DFT results

r2SCAN with HSE06 band edges predicts that cadmium-site samarium (Sm_Cd) in CdCu2GeSe2S2 [C2, #5] (remark: 4f levels left out) has a transition level above valence band (+1/0) of 1.19 eV and a transition level below conduction band (+1/0) of 0.01 eV. r2SCAN predicts that Mg3CaBa2 [P4/mmm, #123] has a plasma frequency of 3.68 eV, a rms Fermi velocity of 5.10 ×10⁵ m/s, a resistivity times mean free path of 19.7 ×10⁻¹⁶ Ω m², a lowest plasma frequency of 3.33 eV, a highest plasma frequency of 3.84 eV and a resistivity times mean free path along best axis of 18.1 ×10⁻¹⁶ Ω m². r2SCAN+rVV10 gives Cs2PtCl4F2 [I4/mmm] an electrons per atom (filled shells, F 2p) of 5.6 and a band centre from the valence band top (filled shells, F 2p) of -3.05 eV. HSE06 gives BaSrSe2O6 [R-3, #148] a calculated band gap of 5.7 eV.